Calculated properties

| compound | symmetry | system | method | remark | result |
|---|---|---|---|---|---|
| tungstenite (tungsten(IV) sulfide) | P6$_{3}$/mmc | V$_{\mathrm{W}}$-Re$_{\mathrm{W}}$ | DFT (r2SCAN) | - | (0/-1) thermodynamic transition level above the valence band edge -0.01 eV; (-1/-2) thermodynamic transition level above the valence band edge 0.72 eV |
| chromium manganese cobalt silicide (CrMnCoSi) | F$\bar{4}$3m | - | DFT (r2SCAN) | - | imaginary dielectric function ε$_{2}$ (interband only) at 3 eV 22; imaginary dielectric function ε$_{2}$ (interband only) at 5 eV 9.6 |
| Ba2PbB6O12 | R-3c | - | r2SCAN+rVV10 | - | cell volume per atom 13.0 Å^3/atom |
| Ba3ScInN4 | P21/c | - | DFT (r2SCAN) | - | formation enthalpy -0.82 eV/atom |
| C20H24CuN18O8 | P-1 | - | hybrid DFT (HSE06) | - | theoretical energy band gap 3.74 eV |
| Y3Si2 | P4/mbm | - | r2SCAN+rVV10 | - | bulk modulus B$_{0}$ 81 GPa |
| ordered K$_{0.5}$Na$_{0.375}$Li$_{0.125}$Si | P2$_{1}$/c | - | DFT (r2SCAN) | - | cell volume per atom 27.7 Å^3/atom |
| CuAu-ordered InAlAs2 | P-4m2 | - | r2SCAN+SOC | - | intrinsic thermopower at 600 K -671 uV/K; intrinsic thermopower at 900 K -433 uV/K |
| europium cobalt iodide (Eu$_{2}$Co$_{2}$I) | P6$_{3}$/mmc | - | DFT (r2SCAN) | - | bulk modulus B$_{0}$ 48 GPa |
| scheelite-type samarium orthoarsenate | - | - | hybrid DFT (HSE06) | 4f levels left out | theoretical energy band gap 6.24 eV |
| O8 Te2 Tl2 U1 | P2$_{1}$/c | - | r2SCAN+rVV10 | - | occupation n_6s per Tl atom 1.8; VBM-referenced center of mass of the occupied Tl 6s partial DOS -2.68 eV; occupation n_6p per Tl atom 0.6; VBM-referenced center of mass of the occupied Tl 6p partial DOS -2.89 eV; occupation n_6d per U atom 1.8; VBM-referenced center of mass of the occupied U 6d partial DOS -3.93 eV |
| bismuth nickel selenide (BiNiSe) | Pmn2$_{1}$ | - | DFT (r2SCAN) | - | magnetic moment 0.13 Bohr magnetons per atom |
| Hf$_{6}$RhBi$_{2}$ intermetallic | P$\bar{6}$2m | - | DFT (r2SCAN) | - | bulk modulus B$_{0}$ 124 GPa |
| K2Pt(OH)6 | P-3 | - | r2SCAN+rVV10 | - | m$_{e}$* (∥ ab) 2.0 m0; electron effective mass along the c axis 3.0 m0 |
| RbLi2AcSb2 | P-3m1 | - | r2SCAN+rVV10 shifted to the HSE06 gap | - | refractive index for 589 nm light polarised normal to the c axis 4.72; refractive index n$_{c}$ at 589 nm 3.25 |
| InAl11O17 | P63/mmc | - | DFT (r2SCAN) | - | Frohlich constant for electrons 6.96; hole Fröhlich parameter α$_{h}$ 11.6; ⟨ħω_LO⟩ 53 meV |
| Cu2 S1 Se3 Si1 Sr1 | P1 | - | DFT (r2SCAN) | - | cell volume per atom 22.7 Å^3/atom |
| aluminium nitride | - | Ti$_{\mathrm{Al}}$-Si$_{\mathrm{Al}}$ | DFT (r2SCAN) | - | E$_{b}$ (Si$_{\mathrm{Al}}^{•}$ + Ti$_{\mathrm{Al}}^{•}$ → (Si$_{\mathrm{Al}}$–Ti$_{\mathrm{Al}}$)$^{••}$, energy cost of separating the pair) -0.54 eV; E$_{b}$ (Si$_{\mathrm{Al}}^{•}$ + Ti$_{\mathrm{Al}}^{×}$ → (Si$_{\mathrm{Al}}$–Ti$_{\mathrm{Al}}$)$^{•}$, energy cost of separating the pair) 0.14 eV; E$_{b}$ (Si$_{\mathrm{Al}}^{•}$ + Ti$_{\mathrm{Al}}$′ → (Si$_{\mathrm{Al}}$–Ti$_{\mathrm{Al}}$)$^{×}$, energy cost of separating the pair) 0.71 eV |
| Ag1 As1 O8 S2 | R$\bar{3}$ | - | DFT (r2SCAN) | - | hydrostatic pressure coefficient of the energy gap 73.4 meV/GPa; theoretical volume deformation potential of the band gap a$_{V}$ -2.99 eV; bulk modulus 40.7 GPa |
| sodium lithium chromium chloride (NaLiCrCl$_{6}$) | P312 | - | hybrid DFT (HSE06) | - | size of the largest magnetic moment inside any chromium atomic sphere 2.13 Bohr magnetons |
| Ba1 Se1 Te1 | Cc | - | r2SCAN+rVV10 | - | elastic shear modulus 10 GPa; Young's modulus 28 GPa |
| vanadium selenide (V$_{2}$Se$_{9}$) | C2/c | - | r2SCAN+rVV10 | - | 46 component of the elastic stiffness tensor in Voigt notation 2.7 GPa |
| iron vanadium oxide (Fe$_{2}$V$_{2}$O$_{7}$) | C2/m | - | r2SCAN+U | - | Néel temperature 21 K; T$_{MF}$ 34 K; paramagnetic Curie temperature θ$_{p}$ 23 K; magnon bandwidth 8.0 meV; fastest spin-wave speed 0.82 km/s; minimum spin-wave velocity 0.49 km/s |
| B2 O6 Sc1 Y1 | R$\bar{3}$ | at 600 K | DFT (r2SCAN) | - | grain-interior phonon thermal conductivity parallel to a at 100 nm grain size 4.0 W m-1 K-1; lattice thermal conductivity along the b axis within a single 100 nm grain 4.0 W m-1 K-1; phonon thermal conductivity in the c direction inside one 100 nm grain 2.8 W m-1 K-1 |